According to r2SCAN+rVV10 with HSE06 band edges, monolayer Mo0.75W0.25Te2 stacked on monolayer ZrSeS (remark: unreliable, as it has next to no gap; this method failed a lab check: barrier for holes) has a valence band offset ΔEv (positive if lower in Mo0.75W0.25Te2) of -1.12 eV.
According to r2SCAN+rVV10 with HSE06 band edges, GaGeTe on MgAl2Se4 (remark: this method failed a lab check: barrier for holes) has a valence band offset ΔEv (positive if lower in GaGeTe) of -0.0477 eV.
At the r2SCAN+rVV10 with HSE06 band edges level, monolayer PtTeS stacked on monolayer BiOI (remark: this method failed a lab check: barrier for holes) shows a valence band offset ΔEv (positive if lower in PtTeS) of -0.385 eV.
At the r2SCAN+rVV10 with HSE06 band edges level, monolayer Mo0.25W0.75S2 stacked on monolayer ZrSSe (remark: this method failed a lab check: barrier for holes) shows a valence band offset ΔEv (positive if lower in Mo0.25W0.75S2) of -0.335 eV.
According to r2SCAN+rVV10 with HSE06 band edges, monolayer phosphorene stacked on monolayer ZrSSe (remark: this method failed a lab check: barrier for holes) has a valence band offset ΔEv (positive if lower in phosphorene) of -0.859 eV.
According to r2SCAN+rVV10 with HSE06 band edges, HfS3 on WSSe (remark: this method failed a lab check: barrier for holes) has a valence band offset ΔEv (positive if lower in HfS3) of 1.299 eV.
According to r2SCAN+rVV10 with HSE06 band edges, PtSeS on GaGeTe (remark: this method failed a lab check: barrier for holes) has a valence band offset ΔEv (positive if lower in PtSeS) of 1.26 eV.
At the r2SCAN+rVV10 with HSE06 band edges level, monolayer MoTeSe stacked on monolayer Mo0.5W0.5S2 (remark: this method failed a lab check: barrier for holes) shows a valence band offset ΔEv (positive if lower in MoTeSe) of -0.300 eV.